DFT results

compound & space group & method & remark & a [Å] & length of lattice vector b [Å] & c-axis lattice parameter [Å] & β [degrees] \\
\hline
K₃CdB₅O₁₀ & No. 14 & PBE & it relaxed far from the starting structure & 7.788 & 19.622 & 8.561 & 119.48 \\